HfNbZnC in P-3m1 / SevenNet-l3i5 (machine-learned potential) / unit cell volume 125.1 Å³ / number of atoms in the cell 8